Simulation summary

Q: What does GGA-PBEsol give for Pb2ZrRuO6 (Fm-3m)?
A: The cell volume (Z = 4) is 522.3 Å³.

Q: What does MACE-MPA-0+D3(BJ) (machine-learned potential) give for SrScAgTe3 (Cmcm)?
A: The cell volume (Z = 4) is 665.4 Å³.

Q: What does r²SCAN give for Na2Li4Si2O7 (C2)?
A: The cell volume (30 atoms) is 329.1 Å³ and the volume per atom is 10.97 Å³.

Task: estimate the HSE result for NaSr2Y2Ge2O8(AsO4) (I41/acd).
Answer: cell volume 2235 Å³ and number of formula units Z 8

Task: estimate the HISS result for Hf3ZrMo2Si4 (Amm2).
Answer: cell volume 330.6 Å³, number of formula units Z 2 and volume per atom 16.53 Å³

Task: estimate the GGA-PBE result for Ni3Ga (Pm-3m).
Answer: cell volume 46.07 Å³, number of formula units Z 1 and volume per atom 11.52 Å³

Q: What does r²SCAN give for Nb3Fe3Al2 (P63/mmc)?
A: The cell volume is 703.2 Å³ and the number of formula units Z is 6.

Q: What does r²SCAN give for Cs2AgInCl6 double perovskite (Fm-3m)?
A: The cell volume is 1162 Å³ and the number of formula units Z is 4.

Task: estimate the GGA-PBEsol result for InYScAl (F-43m).
Answer: cell volume 355.3 Å³ and number of formula units Z 4

Q: What does HSE give for Sc12Al11SbN24 (Pm)?
A: The cell volume is 590.4 Å³ and the number of atoms in the cell is 48.

Task: estimate the r²SCAN result for Ba3CdPtO6 (R-3c).
Answer: cell volume (hexagonal axes, 66 atoms) 1065 Å³

Task: estimate the r²SCAN result for SnPbHf2O6 (Amm2).
Answer: cell volume (20 atoms) 283.0 Å³